Calculated properties

Compound	Symmetry	System	Functional	Remark	Result
potassium manganese oxide KMn3O6	C2/c, No. 15	-	r2SCAN+U	-	formation energy per atom -1.97 eV atom⁻¹
MgAu2Zn4 intermetallic	P4_2/mnm, No. 136	-	r²SCAN	-	(ρλ)_max (worst transport axis) 13.9 ×10⁻¹⁶ Ω m²
TiSn3S6Se2	R-3m	Te substituting for Se, 1 in 4	HSE06	doubtful: it includes the strain energy of another functional's geometry	substitution energy E_sub 0.54 eV
RhPd5Al6 intermetallic	Cmmm, No. 65	-	r²SCAN	-	DOS at the Fermi level 0.36 per eV per atom
calcium aluminum phosphide Ca3AlP3	Pnma, No. 62	interstitial aluminum (Al_i), Δμ at the growth limit of lowest defect ΔHf	r2SCAN with HSE06 band edges	-	defect formation energy of the +3 charge state for EF at the valence band edge -1.49 eV; defect formation energy of the +1 charge state for EF at the valence band edge 0.87 eV; defect formation energy of the 0 charge state for EF at the valence band edge 2.41 eV
boron monoselenide	P-3m1, No. 164	-	HSE06+D3	-	calculated energy band gap 2.91 eV
magnesium zirconium nitride MgZr3N4	I4/mmm, No. 139	-	r2SCAN+rVV10	-	mass density 6.33 g/cc; energy relative to competing phases 14 meV atom⁻¹; cohesive energy Ec 6.74 eV atom⁻¹; density of states at the Fermi energy 0.22 per eV per atom
ordered Hg0.5Cd0.5Se0.5S0.5	R3m, No. 160	-	GW (G0W0 from HSE06)	-	calculated energy band gap 1.00 eV